Crystal & Symmetry & Theory & Remark & Result \\
\hline
MoTe4Br & P-1, #2 & rev-vdW-DF2 & - & magnetic moment 0.00 μB/formula unit \\
GdCl2F & C2/c, #15 & r2SCAN & - & net moment per formula unit 0.00 μB \\
zinc zirconium titanium nitride (Zn2ZrTiN4) & Pc, #7 & HSEsol & - & total spin moment per formula unit 0.00 μB \\
SbIO6 & P312, #149 & r²SCAN+rVV10 & - & net moment 0.00 μB/formula unit \\
CrFe3 & Pm-3m & r²SCAN+SOC & doubtful & total magnetic moment per formula unit 3.81 μB \\
ReMo5LuSe2S6 & P1, #1 & r2SCAN & - & magnetic moment 0.00 μB per formula unit \\
MoPo2 & P63/mmc & r²SCAN+D4 & - & net magnetic moment per f.u. 0.00 Bohr magnetons \\
lithium yttrium iron telluride (Li2YFe3Te6) & P-31m, #162 & r2SCAN & - & magnetic moment 0.00 μB/formula unit \\
lithium chromium fluoride (Li2CrF5) & C2/m, #12 & r²SCAN+U & the magnetic order is undecided & total magnetic moment 3.00 μB per formula unit \\
TlMnAsI6 & P312 & HSE06 & other calculations of this phase find no net moment & total spin moment per formula unit 5.00 μB \\
Hf-Co-Cu compound Hf2CoCu & Fm-3m, #225 & r2SCAN & - & total spin moment 0.46 μB per formula unit \\
calcium titanium oxide (Ca2Ti3O8) & C2/m, #12 & r2SCAN & - & total magnetic moment 0.00 μB per formula unit \\
Ir-Co-Ag compound Ir2Co3Ag & Pmm2, #25 & PBEsol & another spin order may be lower & total magnetic moment 4.68 μB per formula unit \\
sodium manganese tin sulfide (NaMnSnS4) & P2/m, #10 & PBE & - & magnetic moment 3.68 μB/formula unit \\
Mg-Mn-Au compound MgMnAu2 & P4/mmm, #123 & LDA & other calculations of this phase find no net moment & magnetic moment per formula unit 3.98 μB \\
1T-MnSe2 & - & LDA (VWN) & - & total magnetic moment 2.82 μB per formula unit \\
cobalt iron fluoride (CoFeF4) & I4_1md, #109 & r²SCAN+U & - & magnetic moment per formula unit 0.00 μB \\
KGdP4O12 & P21 & r2SCAN & - & net moment per formula unit 7.00 μB \\
strontium yttrium copper telluride (SrYCuTe3) & Cmcm, #63 & r²SCAN+rVV10 & - & total magnetic moment 0.00 μB per formula unit \\
palladium gold mercury telluride (Pd6AuHg9Te2) & P-4m2, #115 & r²SCAN+rVV10 & - & net magnetic moment 0.00 μB per formula unit \\
Ag-Ir compound AgIr & P4/mmm, #123 & PBEsol & doubtful & magnetic moment 0.35 μB per formula unit \\
titanium vanadium oxide (TiVO4) & P-1, #2 & r²SCAN+U & - & total spin moment 1.00 μB per formula unit \\
KDyCu6O8 & Pm-3 & r²SCAN+U & 4f moments left out & net moment per formula unit 0.00 μB \\
barium platinum phosphide (BaPtP) & P2_13, #198 & r2SCAN & - & net moment per formula unit 0.00 μB \\
Cs2IrO3 & Immm & r2SCAN & the magnetic order is undecided & total spin moment 1.71 μB per formula unit \\
magnesium oxide (MgO) & - & r²SCAN+rVV10 & - & magnetic moment 0.00 μB/formula unit \\
1T-VSe2 & P-3m1 & r²SCAN+rVV10 & the magnetic order is undecided & net magnetic moment 1.08 μB/formula unit \\
Cu3O5B & P2_1/c, #14 & r²SCAN+U & - & magnetic moment 0.00 μB per formula unit \\
magnesium copper oxide (MgCuO2) & R-3m, #166 & PBE+D3(BJ) & another spin order may be lower & net moment per formula unit 1.0 μB \\
yttrium bismuth telluride (Y4Bi3Te) & I4/mmm, #139 & r2SCAN & - & net moment per formula unit 0.00 μB \\
orthorhombic Ti3Bi4O12 & Aea2, #41 & r²SCAN+rVV10 & - & total magnetic moment 0.00 μB per formula unit \\
Ba2GeSe & Cmcm, #63 & r²SCAN+rVV10 & - & magnetic moment per formula unit 0.00 μB \\